Computed values

formula	space group	functional	width of hyperbolic range [eV]	mean interband ε2 from 800 to 2500 nm
PrAg2Ge2	I4/mmm	r2SCAN	0.00	30